Task: estimate the r²SCAN result for La4Ge2C (Cmce).
Answer: reflectance trough wavelength 700 nm and minimum reflectance of the dip 41 %

Q: What does r²SCAN+rVV10 give for K2BaCdBi2 (Pmc21)?
A: The mean K Bader volume is 24.9 Å^3, the mean Ba Bader volume is 30.5 Å^3, the mean Cd Bader volume is 29.5 Å^3 and the mean Bi Bader volume is 55.9 Å^3.

Task: estimate the r²SCAN result for CaPdO3 (P6322).
Answer: rate of change of the band gap with pressure 5.8 meV/GPa, calculated dE_g/d ln V -0.60 eV, calculated volume deformation potential of the minimum direct band gap -0.24 eV and incompressibility K 102 GPa

Q: What does r²SCAN+D3(BJ) give for Li2LaAlO4 (I-42m) (+1.6% biaxial strain in the (110) plane)?
A: The static εr is 14.

Q: What does r²SCAN give for La2Ir2Zn (Immm)?
A: The electron-phonon resistivity at 300 K is 50 μΩ cm.

Q: What does GGA-PBEsol give for Bi substituting for Si (site 4 of 4) in Ti4RuNi3Si4 (Pm) (1 in 8)?
A: The substitution energy E_sub is 2.5 eV.

Q: What does r²SCAN give for Li2AcPuO6 (R-3)?
A: The VB1–VB2 splitting in the spin channel of the VBM is 0.00 eV.

Task: estimate the r²SCAN result for SrSi6 (Cmcm).
Answer: relative increase in electrical resistivity with temperature at 300 K 0.39 % per K, electrical resistivity at 77 K 3.1 μΩ cm, ρ_wire (8 nm, 300 K, best of three axes) 13 μΩ cm, current-weighted average electron MFP ⟨ℓ⟩ at 300 K 9.2 nm, Drude momentum relaxation time at 300 K 10 fs and electronic thermal conductivity from the Wiedemann–Franz law at 300 K 33 W/m·K

Q: What does r²SCAN+rVV10 give for Rb2RuCl4F2 (C2/m)?
A: The C46 is -0.2 GPa.

Task: estimate the r²SCAN with spin–orbit coupling result for YSc2N3 (P-3m1).
Answer: valence-band spin splitting 0.00 meV, coefficient α of the SOC-induced valence-band spin splitting 0.00 eV Å, spin splitting of the conduction band 0.00 meV and spin-splitting strength α in the conduction band 0.00 eV Å

Task: estimate the r²SCAN result for Sr2NiAs2 (C2/m).
Answer: perceptual lightness L* 70, a* -5, CIELAB yellow-blue coordinate b* 8 and C*ab 9

Q: What does r²SCAN give for the (110) surface of ZnTa2N4 (Fd-3m) (ending in half a plane of N over half a plane of Ta, half a plane of N and ZnTaN2, from the bulk band edges)?
A: The CBM depth below vacuum is 4.9 eV.